| formula | symmetry | system | theory | lattice thermal conductivity along the a axis within a single 100 nm grain [W/mK] | intragranular κ_lat along the b axis (grain size 100 nm) [W/mK] | single-grain lattice thermal conductivity κl (c axis, 100 nm grain) [W/mK] |
|---|---|---|---|---|---|---|
| Y₃MnAlS₇ | P6₃ | calculated at 600 K | r2SCAN meta-GGA | 0.83 | 0.83 | 1.1 |
| LaIrO₃ | Pnma | calculated at 600 K | r2SCAN meta-GGA | 3.1 | 2.6 | 2.5 |